First-principles data

PBEsol predicts that rutile VO2 (P42/mnm) has a conventional cell volume of 57.83 Å³ and a number of formula units Z of 2.
r²SCAN+rVV10 gives Ca2Sn3O8 (R-3m) a conventional cell volume (hexagonal axes, Z = 3) of 537.8 Å³.
PET-OMAD-S+D3(BJ) (machine-learned potential) gives rhombohedral Y2Al3In3N8 (No. 166) a conventional cell volume (hexagonal axes, 48 atoms) of 533.7 Å³ and a volume per atom of 11.12 Å³.
SevenNet-l3i5 (machine-learned potential) gives orthorhombic Ga4AsBi3 (No. 38) a conventional cell volume of 495.8 Å³ and a number of formula units Z of 2.
r²SCAN+U predicts that tetragonal CuCoInO4 (No. 91) has a conventional cell volume of 302.1 Å³ and a number of atoms in the cell of 28.
PBEsol predicts that tetragonal Th2CuAgP2O2 (No. 115) has a conventional cell volume of 128.4 Å³, a number of formula units Z of 1 and a volume per atom of 16.05 Å³.
r²SCAN+rVV10 predicts that tetragonal ThGeS (No. 139) has a conventional cell volume (Z = 4) of 267.2 Å³.
r2SCAN predicts that cubic SrGeO3 (No. 221) has a conventional cell volume of 55.00 Å³ and a number of formula units Z of 1.
HSE06 predicts that tetragonal ZrCo2BSi (No. 107) has a conventional cell volume of 115.6 Å³ and a number of formula units Z of 2.
vdW-DF-cx gives PdB (Cmcm) a conventional cell volume of 82.50 Å³ and a number of formula units Z of 4.
r2SCAN gives Zr6MnTe2 (P-62m) (remark: doubtful) a conventional cell volume (9 atoms) of 194.6 Å³.
r²SCAN+rVV10 predicts that Hf2GeS4Se2 (Cm) has a conventional cell volume (18 atoms) of 420.1 Å³.
MACE-MPA-0 (machine-learned potential) gives InSc2N3 (Immm) a conventional cell volume of 142.7 Å³ and a number of formula units Z of 2.
PBEsol gives tetragonal HoRhIrSi2 (No. 129) a conventional cell volume of 159.4 Å³ and a number of formula units Z of 2.
PET-OMat-S (machine-learned potential) predicts that Ag2Al2SeS3 (C2) has a conventional cell volume of 359.5 Å³ and a number of formula units Z of 2.
r2SCAN gives monoclinic Mo4Ir5Ge (No. 4) a conventional cell volume (80 atoms) of 1195 Å³.
r²SCAN+rVV10 gives monoclinic Sc3Hf4N8 (No. 12) a conventional cell volume of 361.2 Å³ and a number of formula units Z of 2.
PBE gives 9R-ZnS (R3m) a conventional cell volume (hexagonal axes, 18 atoms) of 372.3 Å³.
r2SCAN predicts that hexagonal Sc4C2SbF2 (No. 194) has a conventional cell volume of 263.9 Å³ and a number of atoms in the cell of 18.
r2SCAN predicts that tetragonal Pr6Pt4Sn3 (No. 140) has a conventional cell volume of 1406 Å³, a number of atoms in the cell of 52 and a volume per atom of 27.03 Å³.
r2SCAN gives LaLuP2 (R-3m) a conventional cell volume (hexagonal axes) of 292.5 Å³ and a number of atoms in the cell of 12.
r2SCAN predicts that TiWPd2Si2 (P21/m) has a conventional cell volume (Z = 2) of 174.8 Å³ and a volume per atom of 14.57 Å³.
r²SCAN0 predicts that cubic FeAl (No. 221) has a conventional cell volume (2 atoms) of 27.04 Å³.
r²SCAN+U gives cubic CdMn3O4 (No. 215) a conventional cell volume (Z = 1) of 112.0 Å³.